Calculated properties

- Co2Cr3SiN (Fd-3m): DFT (r2SCAN) cell volume V 1187 Å³, number of formula units Z 16, volume per atom 10.60 Å³
- NaRhO2 (R-3m): DFT (r2SCAN) unit cell volume (hexagonal axes) 128.9 Å³, number of formula units Z 3
- spinel manganese thiochromite: B3LYP volume of the conventional unit cell 1082 Å³, number of atoms in the cell 56, volume per atom 19.33 Å³
- Ga2Mg5Ca (Immm): PET-OMAD-S (machine-learned potential) cell volume V 363.7 Å³, number of atoms in the cell 16
- Mn3Ta2Si (P63/mmc): DFT (r2SCAN) volume of the unit cell 161.8 Å³, number of formula units Z 2
- ordered Ga0.75Al0.25Sb (P-4m2): DFT (LDA) unit cell volume (8 atoms) 222.4 Å³
- β-scandium: revPBE volume of the conventional unit cell 50.81 Å³, number of atoms in the cell 2, volume per atom 25.40 Å³
- Al4CuRh (I422): PET-MAD-S 1.6 (machine-learned potential) conventional cell volume (Z = 2) 180.7 Å³
- Pt5Ag (Cmmm): DFT (r2SCAN) volume of the unit cell (Z = 2) 186.6 Å³
- Mo6Ti30Na2CsN39 (P-3): DFT (r2SCAN) volume of the unit cell (78 atoms) 786.2 Å³
- OsCsO4 (I41/a): DFT (r2SCAN) volume of the unit cell (24 atoms) 518.4 Å³
- Tl2GeS4 (C2/m): r2SCAN+rVV10 unit cell volume 740.0 Å³, number of formula units Z 4, volume per atom 26.43 Å³
- Co7Dy2BC2 (P6/mmm): DFT-PBE unit cell volume (Z = 2) 271.2 Å³
- Cd5S3SeTe (R3m): DFT-PBEsol unit cell volume (hexagonal axes, 30 atoms) 816.3 Å³
- La5AgS8 (F-43m): PET-OMAD-S (machine-learned potential) unit cell volume 1614 Å³, number of formula units Z 4
- Ta2Nb (P-3m1): PET-OMat-S (machine-learned potential) volume of the conventional unit cell (3 atoms) 54.89 Å³
- Cs2HfTe3 (Cmcm): r2SCAN+rVV10 unit cell volume 1228 Å³, number of atoms in the cell 24
- Zr4P5Se3 (P4mm): r2SCAN+rVV10 cell volume (Z = 1) 214.9 Å³
- Nb4AgCu3O12 (P1): DFT-PBEsol unit cell volume (Z = 1) 222.8 Å³, volume per atom 11.14 Å³
- lanthanum yttriate (R-3): GAM unit cell volume (hexagonal axes) 496.5 Å³, number of formula units Z 6
- GaCdAgTe3 (Cm): r2SCAN+rVV10 unit cell volume (12 atoms) 380.0 Å³, volume per atom 31.67 Å³
- ZnCa (Cmcm): DFT (r2SCAN) volume of the conventional unit cell 209.1 Å³, number of formula units Z 4
- Ru7Ir (Fm-3m): MACE-MPA-0 (machine-learned potential) cell volume V 450.8 Å³, number of formula units Z 4, volume per atom 14.09 Å³
- Hg3CdSe4 (I-42m): HSEsol conventional cell volume 453.3 Å³, number of formula units Z 2, volume per atom 28.33 Å³
- ordered SnS0.5Se0.5 (R-3m): rev-vdW-DF2 cell volume (hexagonal axes) 324.6 Å³, number of atoms in the cell 12
- TiMoPtAl5 (Pmm2): AM05 cell volume 119.6 Å³, number of formula units Z 1
- lithium fluoroborate (I41/a): r2SCAN+rVV10 unit cell volume (Z = 4) 243.1 Å³, volume per atom 10.13 Å³
- CaCuSnO4 (I4mm): MACE-MPA-0 (machine-learned potential) volume of the conventional unit cell (Z = 2) 170.6 Å³
- V2MnSe3 (P63/mmc): DFT (r2SCAN) cell volume V (12 atoms) 227.9 Å³, volume per atom 18.99 Å³
- HfRuIrGa (F-43m): DFT (r2SCAN) unit cell volume 244.6 Å³, number of atoms in the cell 16
- 1T-HfTe2 (P-3m1): SCAN unit cell volume (Z = 1) 94.65 Å³
- BaAl2S2Se2 (Cccm): DFT-PBEsol volume of the unit cell 741.7 Å³, number of formula units Z 4, volume per atom 26.49 Å³